Simulation summary

Nb$_5$Si$_3$ (#193), Rh in dilute solid solution by r²SCAN (remark: it replaces Si) -> heat of solution ΔH$_{sol}$ at the solubility limit 0.95 eV, ΔV on adding the solute 1.6 Å³ per solute atom
anti-CdCl2-type Y$_2$C, Cu in dilute solid solution by r2SCAN+rVV10 (remark: it replaces C) -> heat of solution ΔH$_{sol}$ at the solubility limit 1.67 eV, ΔV on adding the solute 8.4 Å³ per solute atom